| Compound | Space group | Theory | Remark | Result |
|---|---|---|---|---|
| Sc₂Fe | C2/m, no. 12 | r2SCAN | - | Néel temperature 653 K; T_MFA 1270 K; Weiss constant θ 1060 K; magnon bandwidth 477 meV |
| Ca₂MnAsO₆ | P2₁/m, no. 11 | r2SCAN+U | - | Néel temperature 56 K; T_MFA 99 K; Weiss constant θ -80 K; magnon bandwidth 14 meV; fastest spin-wave speed 6.9 km/s; slowest magnon speed 2.3 km/s |
| Nb₂MnPd | P4/mmm, no. 123 | r2SCAN | - | Néel temperature 675 K; T_MFA 903 K; Weiss constant θ 879 K; magnon bandwidth 215 meV |
| V₆CuAl₅ | Immm, no. 71 | r2SCAN | The state that began with all its spins parallel has lost its moments, and lies 120 meV per spin above this order in r2SCAN, which is far less than parallel spins do in the model. So its spins don't follow the model, and none of these values can be relied on | Néel temperature 1830 K; T_MFA 2400 K; Weiss constant θ -1850 K; magnon bandwidth 782 meV; fastest spin-wave speed 210 km/s |
| CsHg₂VBr₈ | P1̄, no. 2 | r2SCAN+rVV10 | - | Néel temperature 4.6 K; T_MFA 20 K; Weiss constant θ -17 K; magnon bandwidth 5.5 meV; fastest spin-wave speed 4.9 km/s |
| Rb₂MnP₂S₆ | P2₁/c, no. 14 | r2SCAN+rVV10 | - | Néel temperature 7.0 K; T_MFA 29 K; Weiss constant θ -30 K |
| Cu₃Ti₂Ta₂O₁₂ | C2/m, no. 12 | r2SCAN+U | - | Néel temperature 19 K; T_MFA 24 K; Weiss constant θ -12 K; magnon bandwidth 17 meV; fastest spin-wave speed 6.2 km/s; slowest magnon speed 3.8 km/s |
| Ba₂BiCu₃O₆ | P4/mmm, no. 123 | r2SCAN | - | Néel temperature 198 K; T_MFA 351 K; Weiss constant θ -321 K; magnon bandwidth 397 meV; fastest spin-wave speed 120 km/s |
| CaCuTeO₅ | C2/c, no. 15 | r2SCAN+U | - | Néel temperature 11 K; T_MFA 19 K; Weiss constant θ -22 K; magnon bandwidth 10 meV; fastest spin-wave speed 5.8 km/s; slowest magnon speed 2.0 km/s |
| NaMnP | P4/nmm, no. 129 | r2SCAN | - | Néel temperature 377 K; T_MFA 1330 K; Weiss constant θ -3060 K; magnon bandwidth 163 meV; slowest magnon speed 12 km/s |
| NiIn₂TiO₆ | R3, no. 146 | r2SCAN+U | - | Néel temperature 3.9 K; T_MFA 4.7 K; Weiss constant θ -1.6 K; magnon bandwidth 1.6 meV; fastest spin-wave speed 0.58 km/s |
| LaVSn₃ | P6₃/mmc, no. 194 | r2SCAN | - | Néel temperature 934 K; T_MFA 1370 K; Weiss constant θ -691 K; magnon bandwidth 465 meV; fastest spin-wave speed 150 km/s |